{"compound": "Cu₂AsF", "space_group": "Cmcm", "method": "r²SCAN+rVV10", "magnetic moment per formula unit [μB]": 0.00}
{"compound": "ZnB₂O₄", "space_group": "Pc", "method": "r²SCAN", "magnetic moment per formula unit [μB]": 0.00}
{"compound": "beta-MnSe", "method": "r²SCAN", "magnetic moment per formula unit [μB]": 0.00}
{"compound": "AlB2-type CrB₂", "method": "rVV10", "remark": "in its own antiferromagnetic order", "magnetic moment per formula unit [μB]": 0.00}
{"compound": "YBi2PuO8", "space_group": "C2/m", "method": "r²SCAN", "magnetic moment per formula unit [μB]": 0.00}
{"compound": "KRbCu₂Cl₃Br₃", "space_group": "Cm", "method": "GGA-PBE", "remark": "another spin order may be lower", "magnetic moment per formula unit [μB]": 1.32}
{"compound": "CsZnScSe3", "space_group": "Cmcm", "method": "r²SCAN+rVV10", "magnetic moment per formula unit [μB]": 0.00}
{"compound": "PdNi", "space_group": "R3̄m", "method": "r²SCAN", "magnetic moment per formula unit [μB]": 1.11}
{"compound": "MnPt3Co2", "space_group": "Pmm2", "method": "r²SCAN", "remark": "another spin order may be lower", "magnetic moment per formula unit [μB]": 9.04}
{"compound": "TiMnAs", "space_group": "P4/nmm", "method": "r²SCAN", "magnetic moment per formula unit [μB]": 1.9}
{"compound": "Cr₂SeTe", "space_group": "Amm2", "method": "GGA-PBEsol", "magnetic moment per formula unit [μB]": 0.00}
{"compound": "NaMgPtH₆", "space_group": "F4̄3m", "method": "r²SCAN", "magnetic moment per formula unit [μB]": 0.00}
{"compound": "RaCeO₃", "space_group": "Pm3̄m", "method": "r²SCAN", "magnetic moment per formula unit [μB]": 0.00}
{"compound": "Ca₃Sc₄O₉", "space_group": "Amm2", "method": "r²SCAN", "magnetic moment per formula unit [μB]": 0.00}
{"compound": "Cr₂RuSb₆", "space_group": "I4/mmm", "method": "r²SCAN+rVV10", "remark": "the magnetic order is undecided", "magnetic moment per formula unit [μB]": 0.38}
{"compound": "Cs2MnPdF6", "space_group": "Fm-3m", "method": "r²SCAN", "magnetic moment per formula unit [μB]": 3.0}
{"compound": "D019 Fe3Ga", "space_group": "P63/mmc", "method": "GGA-PBE", "magnetic moment per formula unit [μB]": 6.6}
{"compound": "Li6W2Te3Se4", "space_group": "C2", "method": "r²SCAN+rVV10", "magnetic moment per formula unit [μB]": 0.00}
{"compound": "CeCoGa₅", "space_group": "P4/mmm", "method": "r²SCAN", "magnetic moment per formula unit [μB]": 0.73}
{"compound": "C4H16Cl4FeN2", "space_group": "P21/c", "method": "LDA+U", "remark": "another spin order may be lower", "magnetic moment per formula unit [μB]": 4.00}
{"compound": "Na4Ni5Pd", "space_group": "Cm", "method": "HISS", "remark": "another spin order may be lower", "magnetic moment per formula unit [μB]": 5.08}
{"compound": "TlHgCrF₆", "space_group": "P312", "method": "r²SCAN+U", "magnetic moment per formula unit [μB]": 0.00}
{"compound": "CsCdAs", "space_group": "P6₃/mmc", "method": "r²SCAN+rVV10", "magnetic moment per formula unit [μB]": 0.00}
{"compound": "Rb₂Ni₄Zn₂O₇", "space_group": "P4₂/mnm", "method": "PBE+U", "magnetic moment per formula unit [μB]": 0.00}